## CrMoN₄ in P6̄m2
r²SCAN results
formation energy per atom: -0.3 eV/atom

## Mg₃Ag₅ in Cmmm
r²SCAN results
formation energy per atom: -0.2 eV/atom

## ZnBe₂S₃ in I4̄
r²SCAN+rVV10 results
formation energy per atom: -1.1 eV/atom

## SbNS2Cl8 in P21/c
r²SCAN+rVV10 results
formation energy per atom: -0.6 eV/atom